First-principles data

Within revTPSS, chromium gallium carbide (space group No. 194) (remark: in its own antiferromagnetic order) is found to have a net magnetic moment of 0.00 μB per formula unit.
Mn2FeCoAs8 (space group No. 12) was studied in r2SCAN (remark: doubtful: it relaxed to a cell whose proportions differ from the given one's by over 8%; another spin order may be lower), where its net magnetic moment equals 6.28 μB per formula unit.